First-principles data

We ran GGA-PBEsol on Fe2CoPd5 (P4/mmm) and found that its volume of the unit cell is 108.1 Å³ and its number of formula units Z is 1.

We ran GGA-PBEsol on hexagonal K$_{3}$Bi (P6$_{3}$/mmc, no. 194) and found that its volume of the conventional unit cell is 336.7 Å³ and its number of atoms in the cell is 8.

When Mg$_{3}$CoMn$_{6}$O$_{16}$ (P3m1, no. 156) is calculated with BEEF-vdW (remark: not the ground state), the cell volume V (Z = 1) is 274.5 Å³.

When Pb$_{24}$ZrTi$_{7}$O$_{40}$ (P1, no. 1) is calculated with r2SCANh, the cell volume is 1310 Å³ and the number of atoms in the cell is 72.

We ran r2SCAN meta-GGA on Cu2Mg3S4 (R-3m) and found that its volume of the unit cell (hexagonal axes) is 443.6 Å³ and its number of formula units Z is 3.

We ran r2SCAN+U on SrMnWO$_{6}$ (P$\bar{3}$1c, no. 163) and found that its volume of the conventional unit cell (Z = 2) is 240.1 Å³.

When orthorhombic ZrRuP is calculated with r2SCAN+rVV10, the cell volume (Z = 4) is 181.9 Å³.

We ran r2SCAN meta-GGA on HfO2 (P42/nmc) and found that its conventional cell volume is 66.56 Å³ and its number of atoms in the cell is 6.